DFT results

Task: estimate the r2SCAN+rVV10 result for NaPF6 [Fm-3m].
Answer: total spin moment 0.00 μB per formula unit

Task: estimate the r²SCAN result for CCo2Fe6 [No. 139].
Answer: net magnetisation 19.42 μB per formula unit

Task: estimate the r2SCAN+rVV10 result for Br5Cs3Pb [No. 15].
Answer: magnetic moment 0.00 μB/formula unit

Task: estimate the r²SCAN result for rubidium magnesium fluoride [No. 194].
Answer: total spin moment 0.00 μB/formula unit

Task: estimate the r2SCANh result for CsLiS [No. 198].
Answer: magnetic moment per formula unit 0.00 μB

Task: estimate the r²SCAN result for CrNaO3Sr [No. 64] (remark: another spin order may be lower).
Answer: total magnetic moment per formula unit 3.0 μB

Q: What does HSE give for O5Si2Tl2 [No. 194]?
A: The net magnetic moment is 0.00 μB per formula unit.

Q: What does HSE give for zinc orthostannate [No. 62]?
A: The magnetic moment per formula unit is 0.00 μB.

Task: estimate the r²SCAN result for Ce6Ni6P17 [I-43m] (remark: the magnetic order is undecided).
Answer: total magnetic moment 1.82 μB/formula unit

Q: What does WC give for Al2EuSi2 [No. 164]?
A: The magnetic moment is 6.84 μB per formula unit.

Task: estimate the r²SCAN result for Ag3Au3Li [No. 176].
Answer: net moment 0.00 μB/formula unit

Q: What does SCAN give for La2MnAlO6 [C2/m] (remark: other calculations of this phase find no net moment)?
A: The net magnetic moment is 4.0 μB/formula unit.